[r²SCAN] CuNiCoGe2 [Pmma, no. 51]: largest local moment = 0.74 μB, saturation magnetic polarisation Js = 0.00 T, magnitude of the spin polarization at the Fermi level = 0.00 %, energy of the lowest non-ferromagnetic order relative to the ferromagnetic state = -8 meV per magnetic atom